Simulation summary

| Compound | Space group | Theory | Result |
|---|---|---|---|
| AlO₆Pb₂Sb | R3 | r²SCAN+rVV10 | unit-cell volume (hexagonal axes, 30 atoms) 465.0 Å³ |
| ReO3-type O₃U | - | r²SCAN | unit-cell volume (Z = 1) 70.96 Å³; volume per atom 17.74 Å³ |
| Cs₃F₄Tl | R3m | optB88-vdW | unit cell volume (hexagonal axes, Z = 3) 602.1 Å³ |
| In3GaTe4 | Cmcm | GGA-PBE | unit-cell volume 1053 Å³; number of atoms in the cell 32 |